Calculated properties

formula & symmetry & functional & energy separation between the two highest valence bands [eV] \\
\hline
Hf2RuPdSb2 & I-42d & r²SCAN & 0.00 \\